Calculated properties

formula; symmetry; system; functional; remark; energy referenced to the state obtained from a ferromagnetic (FM) initial guess [meV per Cr atom]
Hf2CrSi2; C2/m; no spin; vdW-DF; doubtful: it includes the strain energy of another functional's geometry; 94.53